First-principles data

1. FrK4Br5 (Immm), +2.4% uniaxial strain along [010]: r2SCAN calculated minimum direct band gap 4.727 eV
2. Cs2Pd2PtSe4 (Fmmm), +0.75% biaxial strain in the (010) plane: r2SCAN calculated minimum direct band gap 1.380 eV
3. strontium gallium phosphide (SrGa2P2) (#194), in the unit cell of SrAl2P2: SCAN0 calculated minimum direct band gap 1.952 eV, median photon energy hν for optical transitions 5.130 eV
4. RbAgNa2SeS (#44): PBEsol calculated minimum direct band gap 0.521 eV
5. cadmium mercury zinc selenide (Cd2Hg2ZnSe5) (#119), -2% uniaxial deformation along [001]: HSE06 calculated minimum direct band gap 0.823 eV, strain energy 0.920 meV atom⁻¹, uniaxial stress σ (positive in tension) -0.582 GPa
6. BaSr2ZnSi2O8 (P-3m1), -1.5% biaxial strain in the (11-20) plane: DD-r²SCANH calculated minimum direct band gap 8.351 eV
7. CdHg2Zn3Se6 (Pmm2): evGW0@r²SCAN calculated minimum direct band gap 1.099 eV, median photon energy hν for optical transitions 5.427 eV
8. Pb4SSeTe2 (#74), shear strain of +1.5% between the [010] and [001] directions: HSE06 calculated minimum direct band gap 0.946 eV
9. lanthanum molybdenum oxide (La6MoO12) (#148): M11-L calculated minimum direct band gap 2.739 eV
10. Zn3S2Te (#186): PBEsol+D3(BJ) calculated minimum direct band gap 0.351 eV
11. CsIH6 (#166): PBEsol calculated minimum direct band gap 1.744 eV
12. Cu2HgSiS4 (#121), under 2 GPa: HSE06 calculated minimum direct band gap 1.748 eV, hole effective mass (harmonic mean over directions) 0.500 m₀